DFT results

Within r2SCAN, La2ScIr4As3 in P-4m2 is found to have a real relative permittivity (n² − k²) at 633 nm of 10 and an imaginary relative permittivity (2nk) at 633 nm of 16.
Within r2SCAN, HfTi₂NiPd₃As₄ in Pm is found to have an avg. Bader charge (Hf) of 1.70 e, an avg. Bader charge (Ti) of 1.47 e, an avg. Bader charge (Ni) of -0.15 e, an avg. Bader charge (Pd) of -0.45 e and an avg. Bader charge (As) of -0.79 e.
Ag₃VTe₄ in P4̄3m was studied in r²SCAN and r²SCAN+rVV10 (remark: signs depend on the cell's orientation), where its linear EO (Pockels) coefficient r41 equals -0.36 pm/V.
Within HSE06, Nb₂TaMo₃ in P2/m (remark: doubtful: it includes the strain energy of another functional's geometry) is found to have an E_f of -0.1 eV per atom.
Within r²SCAN+rVV10, AlTiSe₃ in P2₁/m is found to have a ρ of 4.75 g cm⁻³, an energy above the convex hull of competing phases of 38 meV atom⁻¹, an energy of cohesion of 4.50 eV per atom and a total density of states (TDOS) at E_F of 0.29 per eV per atom.
Within r2SCAN, CrNi₉Ga₂ in P4/mmm is found to have a number of electrons in occupied 3d states per Cr atom of 5.1, an occupied Cr 3d band center relative to the Fermi level of -2.53 eV, a number of electrons in occupied 3d states per Ni atom of 8.8, an occupied Ni 3d band center relative to the Fermi level of -2.06 eV, a number of electrons in occupied 4s states per Ga atom of 1.3 and an occupied Ga 4s band center relative to the Fermi level of -7.58 eV.
Within r2SCAN, Fr₄Pb₃F₁₀ in I4/mmm is found to have a V/N of 24 Å³ per atom.
Within HSE06, ordered CuTe₀.₂₅Se₀.₅S₀.₂₅ in I4̄ is found to have a calculated band gap E_g of 0.0 eV.
Li₄Co₃Fe(PO₄)₄ in Pm was studied in r²SCAN+U, where its net spin moment equals 0.0 μB/atom.
ordered WTe₁.₅Se₀.₅ in Pm was studied in r²SCAN+rVV10, where its centroid of the W-projected phonon DOS equals 152 1/cm, its centroid of the Te-projected phonon DOS equals 132 1/cm and its centroid of the Se-projected phonon DOS equals 185 1/cm.
Within r2SCAN, MgZr3Zn4 in I4/mmm is found to have a reflectance at 450 nm of 52 %, a reflectance at 550 nm of 54 %, a reflectance at 633 nm of 54 % and a reflectance at 650 nm of 54 %.
Within r2SCAN, ordered Mo₀.₅W₀.₅Al₅ in P312 is found to have a V/N of 15 Å³ per atom.
Within r2SCAN, ordered Ba₀.₅Ca₀.₅CuAs in P3̄m1 is found to have an interband part of Im ε(ω) at a photon energy of 3 eV of 13 and an interband part of Im ε(ω) at a photon energy of 5 eV of 6.0.
GeSbTe₃ in R3̄ was studied in r²SCAN+rVV10, where its calculated band gap E_g equals 0.3 eV.
Within HSE06+D3, AgBS₂ in C2/c (under biaxial strain of -2% in the (001) plane) is found to have a V/N of 19 Å³ per atom.
Within r2SCAN, Cr2VS4 in Cm (at 300 K) is found to have a single-grain lattice thermal conductivity κ_l (a axis, 100 nm grain) of 5.5 W/(m·K), a lattice thermal conductivity κ_L of an individual 100 nm crystallite along the b axis of 8.1 W/(m·K) and a single-grain lattice thermal conductivity κ_l (c axis, 100 nm grain) of 5.9 W/(m·K).